Simulation summary

Formula & Space group & Functional & Result \\
\hline
ReBa2KO6 & P21/c & r²SCAN & electron mass (along b) 1.2 m_e; electron mass (at 3° from the normal to the bc plane) 1.2 m_e; electron mass (at 3° from c) 1.9 m_e \\
TlRbCl3 & R-3 & r2SCAN+rVV10 & electron mass (in the ab plane) 0.50 m_e; electron mass (along c) 0.85 m_e \\
Cs6ICl5 & C2/m & r2SCAN+rVV10 & electron mass (at 3° from the normal to the ab plane) 0.42 m_e; electron mass (across that direction) 0.41 m_e \\
Al2CaO4 & P21/m & r²SCAN & electron mass (along a) 0.96 m_e; electron mass (along b) 1.0 m_e; electron mass (normal to the ab plane) 10 m_e \\
MnLuCsO3 & Cmcm & r2SCAN+U & electron mass (along a) 0.50 m_e; electron mass (along b) 0.52 m_e; electron mass (along c) 0.57 m_e \\
Sr4Zr3O10 & I4/mmm & r²SCAN & electron mass (in the ab plane) 0.38 m_e; electron mass (along c) 38 m_e \\
WCrPmO6 & P-31c & r2SCAN+U & electron mass (in the ab plane) 5.5 m_e; electron mass (along c) 1.9 m_e \\
Pb2CoTeO6 & R-3 & r2SCAN+U & electron mass (in the ab plane) 0.74 m_e; electron mass (along c) 0.51 m_e \\
SnAu2CaS4 & I222 & r2SCAN+rVV10 & electron mass (along b) 0.34 m_e; electron mass (along a) 0.35 m_e; electron mass (along c) 1.1 m_e \\
SrCl2F2 & C2/m & r²SCAN & electron mass (at 12° from [101]) 1.1 m_e; electron mass (along b) 4.9 m_e; electron mass (at 21° from [10−1]) 15 m_e \\
WLiKS4 & P21/m & r2SCAN+rVV10 & electron mass (along b) 0.79 m_e; electron mass (at 8° from a) 1.1 m_e; electron mass (at 8° from the normal to the ab plane) 5.3 m_e \\
PuBi2Cs3S6 & C2/m & r2SCAN+rVV10 & electron mass (at 7° from a) 5.5 m_e; electron mass (along b) 34 m_e; electron mass (at 7° from the normal to the ab plane) 40 m_e \\